Compound & Symmetry & Case & Functional & Result \\
\hline
Sc2NiIr & P4/mmm & - & r2SCAN & real part of the dielectric function at 633 nm -4.0; imaginary part of the dielectric function at 633 nm 9.2 \\
NaCa$_{3}$Ni$_{2}$Co$_{2}$N$_{4}$ & Cmm2, No. 35 & - & PBEsol & average volume per atom 14.3 Å³ per atom \\
SrCaCu2F8 & I-4 & at 300 K & r2SCAN & cubic force at classical thermal amplitudes (% of harmonic) 23; percentage contribution of four-phonon processes to the scattering of heat-carrying phonons 16; coherence contribution to lattice thermal conductivity in percent 32 \\
C$_{7}$H$_{10}$N$_{2}$O$_{6}$ & P2$_{1}$, No. 4 & - & HSE06 & calculated direct band gap 6.04 eV; calculated band gap with SOC 6.04 eV \\
Ta$_{2}$MoN$_{3}$ & R32, No. 155 & +2% strain along [0001], no Poisson relaxation & HISS & lowest zone-center optical phonon frequency (negative if imaginary) 165.9 cm^-1 \\
CuAl$_{4}$ & I4/m, No. 87 & - & r2SCAN & average volume per atom 15.0 Å³ per atom \\
LiRhSe2 & P-3m1 & - & r2SCAN & in-plane (ab) electron effective mass 0.48 m_0; electron effective mass m$_{e}$* along the c direction 0.59 m_0 \\
Cs2NaPuF6 & Fm-3m & - & r2SCAN & valence-band separation E$_{v1}$ − E$_{v2}$ within the VBM spin channel 0.20 eV \\